At the DFT-r2SCAN level, Al₂K₂H₂O₃ in C2/m shows a conduction-band density-of-states effective mass of 1.4 m0, a CB effective density of states at 300 K of 4.1e+19 per cm³, an energy distance from the lowest conduction band to the next of 0.25 eV, an effective mass of a hole (m*h) of 1.7 m0, a density of states effective mass of holes of 1.6 m0 and a VB effective density of states at 300 K of 5.2e+19 per cm³.
At the r²SCAN+U level, CrAlAsO₆ in P3̄1c shows a partial DOS of Al 3p states at EF per eV and Al atom of 0.009, a partial DOS of Cr 3d states at EF per eV and Cr atom of 0.48, a partial DOS of As 4s states at EF per eV and As atom of 0.002, a partial DOS of As 4p states at EF per eV and As atom of 0.005 and a partial DOS of O 2p states at EF per eV and O atom of 0.24.
According to DFT-r2SCAN, Pd5Ga6 in Immm has an intraband plasma frequency of 4.81 eV, an RMS Fermi velocity of 6.28 ×10⁵ m/s, a product of electrical resistivity ρ and carrier mean free path λ of 14.1 ×10⁻¹⁶ Ω m², a lowest plasma frequency ωp of 4.29 eV, a ħω_p (max) of 5.21 eV and a resistivity–mean free path product along the best axis of 12.7 ×10⁻¹⁶ Ω m².
At the r²SCAN+rVV10 level, Ba₂SiSe₂S₂ in P2₁/m (at 300 K) shows a phonon frequency below which 50% of the heat is carried for a grain size of 100 nm of 36 cm^-1 and a phonon frequency below which 90% of the heat is carried for a grain size of 100 nm of 163 cm^-1.
According to DFT-r2SCAN, Pb₃Eu₅ in I4/mcm has a minimum Eu–Eu interatomic distance of 3.23 Å, a minimum Pb–Pb interatomic distance of 3.23 Å and a shortest Eu–Pb distance of 3.32 Å.
According to MEAM (force field), Pt7Ni2 in P-31m (at 2.5 GPa) has a lowest optical phonon frequency at Γ (imaginary shown as negative) of 76.52 cm^-1.
According to r²SCAN+rVV10, C₄₀H₂₀F₈N₄O₈ in P1̄ has a shortest H–N distance of 1.04 Å, a shortest H–O distance of 1.06 Å, a shortest C–H distance of 1.08 Å, a shortest C–O distance of 1.22 Å, a shortest C–N distance of 1.32 Å and a shortest C–F distance of 1.33 Å.
At the DFT-HSE06 level, F in an interstitial position complexed with a Fe dopant on a Ga site in wurtzite gallium(III) nitride (remark: Fe_Ga–F_i(+1) can rearrange into a lower defect; Fe_Ga–F_i can rearrange into a lower defect) shows a spin magnetic moment in the +1 charge state of 3 Bohr magnetons.
According to DFT-HSE06, an In vacancy complexed with a N dopant on an O site in InGaZnO₄ (indium gallium zinc oxide) in P2/m (an ordered alloy) (remark: the host may rearrange around v_In(0)) has a binding energy (positive means attraction) for neutral pair from neutral constituents of 3.17 eV.
According to DFT-r2SCAN, MnNi5Sb in P4/mmm has a volume-normalized absorption cross section of a small nanosphere in water (400–700 nm) of 15 μm²/μm³ and a volume-normalized absorption cross section of a small nanosphere in water (700–1350 nm) of 3.4 μm²/μm³.
At the DFT-r2SCAN level, ZnBa₂TeO₆ in R3̄m shows a conduction-band density-of-states effective mass of 0.40 m0, a CB effective density of states at 300 K of 6.4e+18 per cm³, an energy distance from the lowest conduction band to the next of 1.72 eV, an effective mass of a hole (m*h) of 2.3 m0, a density of states effective mass of holes of 7.2 m0 and a VB effective density of states at 300 K of 4.8e+20 per cm³.
At the DFT-r2SCAN level, SrCa3Pt in Cmmm shows a DOS at the Fermi level of 0.68 per eV per atom.